Formula, Symmetry, Case, Method, Remark, Result
SiP2O6F2, P-3, -, DFT-r2SCAN, -, CBM effective mass 0.54 m_e
(011) Lu3SbO7 surface, Cmcm, -, DFT-r2SCAN, -, surface IP 6.2 eV
amorphous Hf0.54Si0.33Al0.13O1.94, -, -, r2SCAN with HSE06's shift, a learned potential made the glass, theoretical optical band gap Eg from the Tauc plot 5.956 eV; n (λ = 633 nm) 1.798
NiSn2, P-1, -, DFT-r2SCAN, -, ΔHf -0.1 eV/atom
Sc8SeS5Te6, Pm, -, HSE06+D3(BJ), -, theoretical band gap 0.4 eV
SrAl4O7, C2/c, "Ti on Al's site, site 8f at 0.17 0.09 0.79", r2SCAN with HSE06 band edges, -, (0/+) donor level above the valence band 4.17 eV; (0/+) donor level below the conduction band 1.37 eV
C10H10N4O6, Fdd2, -, r2SCAN+rVV10, -, shortest H–N bond length 1.06 Å; shortest C–H bond length 1.08 Å; shortest O–N bond length 1.25 Å; C–C nearest-neighbor distance 1.38 Å
InS, I4/mmm, "In vacancy, in the growth that favours it most", r2SCAN with HSE06 band edges, -, defect formation energy at mid-gap 1.86 eV
Y4ZrP5, I4/mmm, -, DFT-r2SCAN, -, real relative permittivity (n² − k²) at 633 nm 8.1; ε″(633 nm) 11
Y3IrO6, R-3, "F-for-O substitution (FO), 18f site at (0.04, 0.21, 0.4)", DFT-HSE06, -, (0/+) donor level above the valence band 1.76 eV; (0/+) donor level below the conduction band 2.09 eV; (-/0) acceptor level above the valence band 2.19 eV; (-/0) acceptor level below the conduction band 1.66 eV
MgHfZrZn, P4mm, -, DFT-r2SCAN, -, total magnetic moment per atom 0.0 μB per atom
CdIn2Po4, I-4, -, r2SCAN+rVV10, -, hull distance 0.0 meV per atom; E_coh 2.65 eV/atom; density 7.39 g/cm^3; ΔEf with SOC -0.232 eV/atom
PtSiSb, Pbca, -, HSE06 + spin-orbit coupling, -, Seebeck coefficient at zero doping and T = 300 K 348 μV K⁻¹; Seebeck coefficient at zero doping and T = 600 K 198 μV K⁻¹; Seebeck coefficient at zero doping and T = 900 K 132 μV K⁻¹
Ra2B2O5, P-1, -, DFT-HSE06, -, theoretical band gap 5.1 eV
Ta8Ru3Zn, P4/mmm, -, HISS+SOC, -, density of states N(E) averaged over approximately EF ± 0.4 eV 0.501 states/eV per atom
SiSe2, P2_1/c, "Si-on-Se antisite defect (SiSe), site 4e, (x, y, z) = (0.49, 0.19, 0.73), μ limit with the lowest defect E_form", r2SCAN+rVV10 with HSE06 band edges, -, defect formation energy at the valence band maximum (q = +2) 1.20 eV; defect formation energy at the valence band maximum (q = +1) 1.26 eV; defect formation energy at the valence band maximum (q = 0) 2.22 eV; defect formation energy at the valence band maximum (q = -1) 4.29 eV; defect formation energy at the valence band maximum (q = -2) 6.96 eV
VSBr, P21/m, -, r2SCAN+rVV10, -, hull distance 6 meV per atom; E_coh 4.37 eV/atom; density 4.15 g/cm^3
Ba2MgIn4Al3, P-4m2, -, DFT-r2SCAN, -, B0 45 GPa
Ti2NbC, C2/m, "(110) surface, 10.3 Å film", DFT-r2SCAN, -, electron work function 3.3 eV
"amorphous SiH (atomic ratio Si:H = 95:5, 2.243 g/cm3)", -, -, r2SCAN with HSE06's shift, a learned potential made the glass; this method failed a lab check: refractive index, n (λ = 633 nm) 4.220
Zr3Ir2AuAl3, P-62m, -, DFT-r2SCAN, "metallic, and in good metals electrons carry most of the heat", bulk modulus divided by modulus of rigidity 2.56; longitudinal sound velocity 5.08 km s⁻¹; shear wave velocity 2.58 km s⁻¹; average sound velocity 2.89 km s⁻¹; ΘD 330 K; κ_min 0.84 W/(m·K)
TlPbBr2Cl, Cmcm, -, r2SCAN+rVV10, -, ΔHf -1.1 eV/atom
Ca6InGa, I4/mmm, -, DFT-r2SCAN, -, electronic density of states at the Fermi level N(EF) 0.80 per eV per atom
LaCu3Se3, P-31m, -, DFT-r2SCAN, -, per-atom electron population of the occupied La(5d) states 2.0; per-atom electron population of the occupied La(4f) states 0.2; occupied La 4f band center relative to the valence band maximum -1.74 eV; per-atom electron population of the occupied Cu(3d) states 9.8; occupied Cu 3d band center relative to the valence band maximum -2.18 eV; per-atom electron population of the occupied Se(4p) states 4.7
NiAs-type BaO, P6_3/mmc, "Li interstitial (Li_{i}), optimal growth conditions for forming the defect", r2SCAN with HSE06 band edges, -, defect formation energy at the valence band maximum (q = +1) -1.45 eV; defect formation energy at the valence band maximum (q = 0) 2.34 eV
Y3Cu2Al9, Immm, -, DFT-r2SCAN, -, reflectivity (450 nm) 58 %; reflectivity (550 nm) 60 %; reflectivity (633 nm) 59 %; reflectivity (650 nm) 59 %
RbUO3Cl, P2_1/m, at a temperature of 300 K, DFT-r2SCAN, -, 50% quantile of the κL-weighted phonon frequency distribution for a 100 nm grain size 72 1/cm; 90% quantile of the κL-weighted phonon frequency distribution for a 100 nm grain size 503 1/cm
layered perovskite Rb2MgF4, -, -, DFT-r2SCAN, -, static k value 6
cubic LiGa(100) contact to cubic InSb(100), -, -, r2SCAN+rVV10 with HSE06 band edges, this method failed a lab check: a barrier's change between two metals on one substrate, Schottky barrier to the conduction band 0.00 eV; Schottky barrier to the valence band 0.09 eV
Ni3(AsO4)2, Cmce, at 300 K, r2SCAN+U, -, force from third-order IFCs as % of that from second-order IFCs at classical thermal displacements 16; four-phonon percentage of the total scattering rate of heat-carrying phonons 3; percentage of lattice thermal conductivity from wave-like tunnelling 3
Co2Rh5Pt5, C2/m, -, DFT-r2SCAN, -, Co magnetic moment 2.32 μ_B
zinc blende ZnTe, -, -, "a thermal average over PBEsol's bands (fitted to HSE06's, with spin-orbit coupling)", -, conduction-band conductivity mass m*σ based on HSE06 band energies 0.125 m_e; hole conductivity effective mass (HSE06 bands) 0.477 m_e